## LuScO3 (P63cm)
r²SCAN results
shear modulus: 77 GPa
Young's modulus: 200 GPa

## Ag2Cu3F8 (C2/m)
r²SCAN results
energy above hull: 66 meV/atom
cohesive energy: 3.45 eV/atom
density: 5.21 g/cm³

## Pa(SO$_4$)$_3$ (P6$_3$/m)
HSE results
theoretical gap of one spin: 4.05 eV

## BiVO$_4$ (bismuth vanadium tetraoxide) (Pbcn), oxygen interstitial (O$_\text{i}$)
r2SCAN with HSE06 band edges results
transition level above valence band (+2/+1): 1.12 eV
transition level below conduction band (+2/+1): 2.61 eV
transition level above valence band (+1/0): 1.29 eV
transition level below conduction band (+1/0): 2.44 eV
transition level above valence band (0/-2): 1.80 eV
transition level below conduction band (0/-2): 1.93 eV

## Fm$\bar{3}$m Au(100)/Pa$\bar{3}$ PtP$_2$(100) junction
r2SCAN+rVV10 results
remark: this method failed a lab check: work of separation
work of separation: 2.35 J/m²

## Sm$_3$Si$_2$O$_8$Cl (Pnma)
r²SCAN results
electron density of states mass: 1.3 m_e
effective density of conduction states at 300 K: 3.6e+19 per cm³
distance to the next conduction band: 0.00 eV
hole mass: 3.0 m_e
hole density of states mass: 5.8 m_e
effective density of valence states at 300 K: 3.5e+20 per cm³

## GdTa$_3$O$_9$ (P2$_1$/m)
r²SCAN results
energy above hull: 0.0 meV/atom
cohesive energy: 7.41 eV/atom
density: 8.58 g/cm³
formation energy with spin-orbit coupling: -3.290 eV/atom

## Rh$_2$Si$_3$Bi (P$\bar{3}$m1)
r²SCAN results
formation energy: -0.41 eV/atom

## CsK$_2$Bi (Fm$\bar{3}$m)
r2SCAN+rVV10 results
energy above hull: 0.0 meV/atom
cohesive energy: 1.84 eV/atom
density: 4.26 g/cm³
formation energy with spin-orbit coupling: -0.536 eV/atom

## CsCaNdBr$_6$ (P$\bar{3}$1c)
HSE results
remark: 4f levels left out
theoretical band gap: 5.69 eV

## Sc4TiTaMo4C10 (R-3m), (10-17) surface
r²SCAN results
surface energy: 2.36 J/m2

## Ga$_3$AlP$_3$Sb (R3m)
PET-OMat-S (machine-learned potential) results
volume: 22.9 Å³/atom

## Ba$_2$Sr$_3$Ge$_4$ (P2$_1$/c)
r²SCAN results
electrons per atom (filled shells, Ba 5p): 6.0
band centre from the Fermi level (filled shells, Ba 5p): -13.73 eV
electrons per atom (filled shells, Ge 4s): 1.6
band centre from the Fermi level (filled shells, Ge 4s): -7.60 eV
electrons per atom (filled shells, Ge 4p): 3.8
band centre from the Fermi level (filled shells, Ge 4p): -1.36 eV

## LaLuO3 (Pnma), -1% uniaxial strain along [100]
r²SCAN results
longest distance from O to its first shell of neighbours: 2.525 Å
mean transverse strain: 0.319 %

## CrFeAlB2 (Amm2)
r²SCAN results
nearest neighbours (B–B): 1.74 Å
nearest neighbours (Cr–B): 2.14 Å
nearest neighbours (Fe–B): 2.15 Å
nearest neighbours (Al–B): 2.24 Å

## Cd6SSeTe4 (Cm)
DD-RSH-CAM+SOC results
theoretical band gap: 1.66 eV

## Co$_{2}$MgTi (P4/mmm, no. 123)
r²SCAN results
volume: 13.2 Å³/atom

## Y$_3$RhZn (Fmmm)
r²SCAN results
interband ε2 (0.5 eV): 68
interband ε2 (0.75 eV): 47
interband ε2 (1 eV): 38
interband ε2 (1.25 eV): 32
interband ε2 (1.5 eV): 25
interband ε2 (2 eV): 16

## Ca$_2$FeTa$_2$O$_8$ (C2/c)
r2SCAN+U results
field gradient Vzz (Ta): 8.41 ×10²¹ V/m²
field gradient's asymmetry (Ta): 0.14
quadrupole coupling size (Ta): 645 MHz
highest NQR line (Ta): 138 MHz

## Ti$_2$MnIr$_2$AuAl$_2$ (P$\bar{4}$m2)
r²SCAN results
interband ε2 (3 eV): 21
interband ε2 (5 eV): 12

## Cd$_2$NiF$_6$ (P4$_2$/mnm)
r2SCAN+U results
net magnetic moment: 0.00 μB/atom

## ordered Mg$_{1.5}$Cd$_{1.5}$Rh (P$\bar{6}$2m)
r²SCAN results
unscreened plasma energy of free electrons: 5.63 eV
least unscreened plasma energy over polarisations: 4.37 eV
lowest plasmon: 9.24 eV
plasmonic quality −ε1/ε2 at 633 nm: 0.59
sunlight absorbed by an opaque piece: 32 %
daylight through a 10 nm film: 29 %

## NbVInC (P$\bar{3}$m1)
r²SCAN results
formation energy: -0.46 eV/atom

## CaCu$_2$Sn$_2$ (C2/m)
r²SCAN results
remark: without LO-TO splitting
highest zone-center phonon frequency: 217 cm-1